Simulation summary

Calculations on Sc$_{3}$Pd$_{2}$Zn (P4/mmm, no. 123) with PET-MAD-S 1.6 (machine-learned potential) yield a cell volume (6 atoms) of 108.4 Å³ and a volume per atom of 18.07 Å³. With SevenNet-l3i5+D3(BJ) (machine-learned potential), we obtain for cinnabar (HgS) (P3221) a cell volume (Z = 3) of 144.8 Å³ and a volume per atom of 24.13 Å³.